First-principles data

[r²SCAN] IrSi2 (Fm-3m), on the lattice of CoSi2: density of states within about 0.2 eV of the Fermi energy = 0.217 states/eV per atom, mean Fermi speed = 11.68 10⁵ m/s